When BaCa5O6 (No. 12) is calculated with MACE-MPA-0 (machine-learned potential), the mean atomic volume is 15.4 A^3/atom.